DFT results

| compound | space group | system | functional | remark | Sommerfeld parameter γ [mJ/(mol K²)] |
|---|---|---|---|---|---|
| WCo | Pm3̄m | - | PBEsol+DMFT | not the ground state | 17.430 |
| Ag₂Li₂MoO₄ | C2/m | - | PBEsol+DMFT | - | 2.772 |
| Ti₂PdAg | Fm3̄m | - | PBEsol+DMFT | - | 23.980 |
| Ta₂AlCo₅ | C222 | - | PBEsol+DMFT | - | 40.528 |
| Ti2Nb2CN3 | P4/mmm | - | PBEsol+DMFT | - | 9.112 |
| B19 MoIr | Pmma | - | PBEsol+DMFT | - | 3.450 |
| PdPtSe₂ | Pmmm | - | PBEsol+DMFT | - | 2.136 |
| ZrPdAgSn | F4̄3m | - | PBEsol+DMFT | - | 3.320 |
| K₂ScRuO₆ | Fm3̄m | - | PBEsol+DMFT | - | 12.27 |
| RuIn₂ | Fddd | under 3 GPa | PBEsol+DMFT | - | 0.606 |
| ordered Hf₀.₅Zr₀.₅Co₂ | F4̄3m | - | PBEsol+DMFT | - | 13.848 |
| BaYPdNiO₅ | P4mm | - | PBEsol+DMFT | - | 16.290 |